Calculated properties

Crystal & Space group & Case & Functional & Bulk modulus K [GPa] & measured \\
\hline
GdFePd6 & Fm-3m & - & DFT (r2SCAN) & 155 & - \\
Cd₃TeSe₂ & Fdd2, no. 43 & - & r2SCAN+rVV10 & 50 & - \\
chromium iron arsenide CrFe₃As₄ & Pm, no. 6 & - & DFT (r2SCAN) & 74 & - \\
ScAgZn4 & P63mc & - & DFT (r2SCAN) & 95 & - \\
Ba₂In₃Ga₄Sn intermetallic & P-4m2, no. 115 & - & DFT (r2SCAN) & 46 & - \\
CuSc2SbO6 & R3 & - & DFT (r2SCAN) & 143 & - \\
Cd3Fe9O16 & Pm & - & r2SCAN+U & 171 & - \\
Au₂AsSe & R-3m, no. 166 & - & PET-MAD-S 1.6 (machine-learned potential) & 96 & - \\
Ti₃Ru₄Ta intermetallic & Pmmm, no. 47 & - & DFT-PBEsol & 244 & - \\
ZrFeCoP2 & I-4m2 & - & DFT (r2SCAN) & 192 & - \\
Fe₃GePo₂ & P6₃/mmc, no. 194 & - & DFT (r2SCAN) & 42 & - \\
C₁₃H₁₁N₃O₃ & Pc, no. 7 & - & r2SCAN+rVV10 & 15 & - \\
Sc₂Hf₂CoIrCu₂ & P-4m2, no. 115 & - & PET-OMat-S (machine-learned potential) & 133 & - \\
Y3CP & Cmcm & - & DFT (r2SCAN) & 91 & - \\
actinium palladium silicide Ac₂Pd₆Si & Pmmn, no. 59 & - & DFT (LDA) & 135 & - \\
carbon & Fd-3m, no. 227 & - & PET-OMAD-S (machine-learned potential) & 424 & bulk modulus 443 GPa (diamond, 298 K) \\
Sr₂Al₇ intermetallic & P-3m1, no. 164 & - & DFT (r2SCAN) & 57 & - \\
MgAl₂Te₂S₂ & R-3m, no. 166 & - & r2SCAN+rVV10 & 32 & - \\
RhPtSn₂ intermetallic & P-3m1, no. 164 & - & DFT (r2SCAN) & 147 & - \\
NiAu₄Ag intermetallic & P4/mmm, no. 123 & - & DFT-PBEsol & 169 & - \\
Zr4AlGe7 & I-4m2 & - & DFT (r2SCAN) & 118 & - \\
SrHfTiIr₂ intermetallic & I-4m2, no. 119 & - & DFT (r2SCAN) & 122 & - \\
LuAgOSe & P4/nmm, no. 129 & - & DFT-PBEsol & 90 & - \\
LaHAt2 & R3m & on the lattice of LaFAt2 & r2SCAN+D3(BJ) & 16 & - \\
MnRu₅Al₄ intermetallic & P4/mmm, no. 123 & - & DFT (r2SCAN) & 218 & - \\
zirconium(IV) chloride & Pca2₁, no. 29 & - & r2SCAN+rVV10 & 13 & - \\
praseodymium chromium boride PrCrB₄ & Pbam, no. 55 & - & DFT (r2SCAN) & 187 & - \\
hafnium nickel germanide Hf₂NiGe₂ & C2/m, no. 12 & - & DFT (r2SCAN) & 161 & - \\
Fe₂Pd₃Cu₃ intermetallic & Immm, no. 71 & - & DFT (r2SCAN) & 170 & - \\
CaScAl4 & F-43m & - & DFT (r2SCAN) & 76 & - \\
Ti₂RhPdGa₂ intermetallic & P-6m2, no. 187 & - & DFT (r2SCAN) & 165 & - \\
Zn₃S₂Te & P3m1, no. 156 & - & DFT (LDA) & 72 & - \\